Simulation summary

When Ni8V (I4/mmm, tetragonal) is calculated with PBEsol+DMFT, the electronic heat capacity coefficient γ is 49.221 mJ/(mol K²). When NbSe4Te (C2/c, monoclinic) is calculated with PBEsol+DMFT, the electronic heat capacity coefficient γ is 12.222 mJ/(mol K²). When Al5Fe2Zr (Cmme, orthorhombic) is calculated with DFT (r2SCAN), the energy above hull is 67 meV/atom, the cohesive energy is 4.48 eV/atom, the states at Fermi level is 0.50 per eV per atom, the unenhanced Sommerfeld coefficient is 9.36 mJ/(mol K²) and the density is 4.70 g/cm³. When InPdPtSc (F-43m, cubic) is calculated with DFT (r2SCAN), the energy above hull is 0.0 meV/atom, the cohesive energy is 5.03 eV/atom, the states at Fermi level is 0.45 per eV per atom, the unenhanced Sommerfeld coefficient is 4.24 mJ/(mol K²), the density is 10.98 g/cm³ and the formation energy with spin-orbit coupling is -0.960 eV/atom. When Ag4YZr (P4/mmm, tetragonal) is calculated with DFT (r2SCAN), the energy above hull is 38 meV/atom, the cohesive energy is 3.73 eV/atom, the states at Fermi level is 0.30 per eV per atom, the unenhanced Sommerfeld coefficient is 4.20 mJ/(mol K²) and the density is 8.47 g/cm³. When ScSe2Zr (Imm2, orthorhombic) is calculated with DFT (r2SCAN), the energy above hull is 80 meV/atom, the cohesive energy is 5.31 eV/atom, the states at Fermi level is 0.33 per eV per atom, the unenhanced Sommerfeld coefficient is 3.16 mJ/(mol K²) and the density is 6.00 g/cm³. We ran DFT (r2SCAN) on AgGa2 (P4/mmm) and found that its energy above hull is 54 meV/atom, its cohesive energy is 2.80 eV/atom, its states at Fermi level is 0.31 per eV per atom, its unenhanced Sommerfeld coefficient is 2.16 mJ/(mol K²) and its density is 7.63 g/cm³. When H2O5V2(100) (C2/m, monoclinic) (6.0 Å film) is calculated with PBEsol+DMFT, the electronic heat capacity coefficient γ is 79.326 mJ/(mol K²).